| formula | symmetry | system | method | remark | result |
|---|---|---|---|---|---|
| Sc₈CAs₃Te₄ | #166 | - | DFT-r2SCAN | - | ρ × λ (worst axis) 43.2 ×10⁻¹⁶ Ω m² |
| NbMoF6 | Fm-3m | - | DFT-HSE06 | - | computed E_gap 0.00 eV |
| Ca(CrₓAl₁₋ₓ)₂O₄ (x = 0.75) | #62 | random substitutional alloy | r2SCAN+U | - | mixing energy 2.2 meV per atom; interaction parameter Ω 0.040 eV per shared site; volumetric mass density 4.62 g/cm^3; departure of the cell volume from Vegard's law (positive if larger) 0.1 % |
| TaAu₃ | #59 | - | DFT-PBEsol | - | density of electronic states g(E) within roughly 0.4 eV on either side of the Fermi level 0.390 states/eV per atom; polycrystalline shear modulus in the Voigt-Reuss-Hill approximation 68.45 GPa; E_Hill 184.9 GPa; ν_H 0.351; longitudinal wave speed c_L in a polycrystal 3.963 km s⁻¹; speed of sound (shear waves, polycrystal) 1.900 km s⁻¹ |
| WSiGe | P3212 | - | DFT-HSE06 | doubtful | m_e* 0.40 m0 |
| YScCTe | #187 | - | DFT-r2SCAN | - | ρ × λ (worst axis) 208 ×10⁻¹⁶ Ω m² |
| GaAl₂P₃ | #156 | -2.4% (0001) biaxial strain | DFT-PBEsol | - | volume 19.6 Å³ per atom |
| monoclinic HfO₂ | #14 | C–Mg complex (C_O–Mg_Hf) | DFT-HSE06 | - | transition level (4-/2-) above E_v 3.90 eV; transition level (4-/2-) below E_c 1.78 eV |